Calculated properties

* trigonal CaMg<sub>2</sub>Bi<sub>2</sub>(0001) on tetragonal InGaAs<sub>2</sub>(001) [zincblende (100)], fit 2: r²SCAN+rVV10 work of interfacial separation 1.08 J m⁻², shortest interfacial contact distance 2.55 Å, interfacial dipole shift -0.534 eV
* Y<sub>4</sub>Zr<sub>3</sub>O<sub>12</sub> in P-1, #2, Zr interstitial, at the allowed chemical potentials that minimize its formation energy: r²SCAN with HSE06 band edges midgap formation energy -0.56 eV
* ZrSn<sub>2</sub>Se<sub>4</sub> in Pbam, #55: Boltzmann equation in r²SCAN+rVV10 wave-like tunneling fraction of the lattice thermal conductivity at 300 K from the Boltzmann transport equation with r2SCAN 8.29 %, r2SCAN BTE mode-averaged phonon linewidth normalized by frequency at 300 K 2.87 %, direction-averaged lattice thermal conductivity κ<sub>L</sub> at 300 K from dispersion-corrected r2SCAN 1.2 W m⁻¹ K⁻¹
* MnV<sub>2</sub>B<sub>4</sub> in Imm2, #44: BEEF-vdW near-Fermi-level density of states (DOS, window half-width ≈ 0.4 eV) 0.483 states/eV per atom, degree of spin polarisation around E<sub>F</sub> 15.09 %, largest atomic spin magnetic moment 1.959 μB
* InNp<sub>2</sub>F<sub>8</sub> in C2/m, #12: r²SCAN+U convex hull distance ΔE<sub>hull</sub> 117 meV per atom, crystal density 7.03 g/cc
* MgZrZn in I4mm, #107: r²SCAN d ln μ/d ln V of the magnetic moment μ 1.75, bulk modulus B 72.8 GPa
* Zn<sub>5</sub>S<sub>2</sub>SeTe<sub>2</sub> in I-4m2, #119: HSE computed lowest direct bandgap 2.005 eV, directional harmonic mean hole mass ⟨1/m<sub>h</sub>*⟩⁻¹ 0.343 mₑ
* Ca<sub>0.333</sub>Sr<sub>2.667</sub>SiO in Pnma, #62, random solid solution: HSE computed band gap with SOC 0.67 eV, computed bandgap bowing coefficient b 0.20 eV
* NaHgGaBr<sub>4</sub> in C2/m, #12: r²SCAN+rVV10 electric field gradient V<sub>zz</sub> at Na -0.26 ×10²¹ V/m², EFG asymmetry parameter η at the Na site 0.32, modulus of the sodium nuclear quadrupole coupling e²Qq/h 0.656 MHz, Na NQR frequency ν<sub>NQR</sub> (highest line) 0.334 MHz, electric field gradient V<sub>zz</sub> at Ga -4.53 ×10²¹ V/m², EFG asymmetry parameter η at the Ga site 0.70
* Ti<sub>6</sub>Sn<sub>2</sub>S in P-62m, #189: r²SCAN width of the hyperbolic region 0.00 eV, ⟨ε<sub>2</sub>^inter⟩ (800–2500 nm) 40
* Ag<sub>6</sub>Cu<sub>3</sub>F<sub>14</sub> in P3, #143: r²SCAN volume per atom 14 Å^3/atom
* NiRuF<sub>6</sub> in R-3, #148: HSE high-frequency dielectric constant 2.85, refractive index 1.69, Δn 0.036, R (below E<sub>g</sub>) 0.066, electronic polarizability 8.81 Å³ per formula unit
* Zr<sub>2</sub>Co<sub>2</sub>NiPd in C2/m, #12: HISS minimum optical phonon frequency ω<sub>min</sub> at the Γ point (imaginary modes negative) 90.49 cm-1
* Sn<sub>5</sub>SSe<sub>3</sub>Te in R3m, #160: PET-OMAD-S (machine-learned potential) minimum optical phonon frequency ω<sub>min</sub> at the Γ point (imaginary modes negative) 24.04 cm-1
* Gd<sub>2</sub>RuOsP<sub>2</sub>O<sub>2</sub> in P-4m2, #115, 189Os Mössbauer parameters: r²SCAN Os isomer shift relative to a ¹⁸⁹Ir source 0.31 mm/s
* LaAcO2Te in I4mm, at 300 K: r²SCAN frequency at 50% cumulative lattice thermal conductivity for 100 nm grains 69 cm-1, frequency at 90% cumulative lattice thermal conductivity for 100 nm grains 327 cm-1